First-principles data

Crystal & Space group & System & Functional & Phononic part of the thermal conductivity [W/(m K)] & Lattice thermal conductivity κ$_{pure}$ of isotopically pure material [W/(m K)] & Lattice thermal conductivity including grain-boundary scattering (100 nm grains) [W/(m K)] & Lattice thermal diffusivity α$_L$ [mm²/s] & C$_V$ per unit volume [MJ/(m³ K)] & Heat-capacity-weighted anharmonic linewidth-to-frequency ratio in percent \\
\hline
AuYBa$_2$O$_6$ & Fm$\bar{3}$m & temp. 300 K & DFT-r2SCAN & 5.3 & 5.3 & 4.2 & 2.3 & 2.31 & 1.7 \\